1. InGaSeS (space group Pm): PBEsol (remark: doubtful) ε∞ (isotropic average) 9.053, direction-averaged n(0) 3.009